1. triclinic C₃₀H₂₂N₂S₆ (No. 2): r²SCAN+rVV10 shifted to the HSE06 gap refractive index at 589 nm (at 38° from b) 1.59, refractive index at 589 nm (at 54° from a) 2.44, refractive index at 589 nm (at 50° from c) 2.60
2. orthorhombic AuFr₅H₄ (No. 71): r²SCAN+rVV10 shifted to the HSE06 gap refractive index at 589 nm (along a) 2.14, refractive index at 589 nm (along b) 2.13, refractive index at 589 nm (along c) 2.10
3. monoclinic Rb₈O₃F₂ (No. 12): r²SCAN+rVV10 shifted to the HSE06 gap refractive index at 589 nm (at 47° from c) 1.82, refractive index at 589 nm (at 27° from a) 1.89, refractive index at 589 nm (along b) 2.00
4. rhombohedral PaHo₃Tl₃S₈ (No. 166): r²SCAN+rVV10 shifted to the HSE06 gap refractive index at 589 nm (across c) 2.55, refractive index at 589 nm (along c) 2.57